Computed values

At the r2SCAN meta-GGA level, Hf2SnO6 (P2/c) shows a calculated density of 9.24 g cm⁻³ and a cohesive energy per atom of 6.78 eV per atom.
At the r2SCAN+rVV10 level, BaHI (barium hydride iodide) (P4/nmm) shows a calculated density of 5.16 g cm⁻³, an energy above the lowest-energy combination of other phases of -51 meV/atom and a cohesive energy per atom of 3.47 eV per atom. As measured, it has a density of 4.8 g/cm³ (PbClF type, 298 K).
According to r2SCAN+rVV10, NaCuMgTe2 (P3m1) has a calculated density of 4.54 g cm⁻³, an energy above the lowest-energy combination of other phases of 28 meV/atom and a cohesive energy per atom of 3.16 eV per atom.
At the r2SCAN meta-GGA level, the cadmium rhenium fluoride CdReF$_{6}$ (R-3) shows a calculated density of 5.88 g cm⁻³ and a cohesive energy per atom of 4.12 eV per atom.
According to DFT (PBE), Nb6Ni7Ga6 (P-4m2) has a calculated density of 7.89 g cm⁻³, a cohesive energy per atom of 5.14 eV per atom and a DOS at the Fermi level of 0.20 per eV per atom.
According to r2SCAN+rVV10, NaBO2 (P21) has a calculated density of 2.71 g cm⁻³ and a cohesive energy per atom of 5.71 eV per atom. Experiment gives NaBO2 (R-3c) a density of 2464 kg/m³ (298 K).
At the r2SCAN meta-GGA level, the sodium copper indium iodide NaCu$_{2}$InI$_{6}$ (Cm) shows a calculated density of 5.05 g cm⁻³, an energy above the lowest-energy combination of other phases of 58 meV/atom, a cohesive energy per atom of 2.47 eV per atom and a DOS at the Fermi level of 0.19 per eV per atom.
According to rev-vdW-DF2, Na$_{3}$CuGeS$_{4}$ (C2) has a calculated density of 2.74 g cm⁻³.
According to r2SCAN meta-GGA, CuFeO(AsO$_{4}$) (C2/c) has a calculated density of 4.96 g cm⁻³, an energy above the lowest-energy combination of other phases of 36 meV/atom and a cohesive energy per atom of 4.47 eV per atom.
At the r2SCAN+rVV10 level, the beryllium nickel sulfide BeNiS$_{2}$ (P4$_{2}$/mmc) shows a calculated density of 3.67 g cm⁻³ and a cohesive energy per atom of 4.52 eV per atom.
According to r2SCAN+rVV10, YbTe2 (P4/nmm) has a calculated density of 8.18 g cm⁻³ and a cohesive energy per atom of 3.66 eV per atom.
At the r2SCAN meta-GGA level, the magnesium ruthenium arsenide MgRuAs (P4/nmm) shows a calculated density of 6.53 g cm⁻³, an energy above the lowest-energy combination of other phases of 56 meV/atom, a cohesive energy per atom of 4.09 eV per atom and a DOS at the Fermi level of 0.64 per eV per atom.
According to r2SCAN+rVV10, Zn$_{2}$Ga$_{2}$Te$_{3}$Cl$_{4}$ (P1) has a calculated density of 4.13 g cm⁻³ and a cohesive energy per atom of 2.94 eV per atom.
At the r2SCAN meta-GGA level, LiCuFe2Te4 (I-42m) shows a calculated density of 5.22 g cm⁻³, an energy above the lowest-energy combination of other phases of 81 meV/atom and a cohesive energy per atom of 3.24 eV per atom.
According to r2SCAN meta-GGA, rocksalt dysprosium monosulfide has a calculated density of 7.76 g cm⁻³ and a DOS at the Fermi level of 0.42 per eV per atom.
At the DFT (PBE) level, I (iodine) (P3$_{1}$21) shows a calculated density of 4.40 g cm⁻³, an energy above the lowest-energy combination of other phases of 24 meV/atom and a cohesive energy per atom of 1.30 eV per atom. In experiments on I (I2 molecular solid, Cmce), the density is 4.93 g/cm³ (298 K). In experiments on I (orthorhombic, Cmce), the cohesive energy is 1.105 eV per atom (atomisation enthalpy at 298 K).